Computed values

r2SCAN+rVV10 run on C12H16CdN2O10 (space group P-1) finished: unit-cell volume = 362.4 Å³, number of atoms in the cell = 41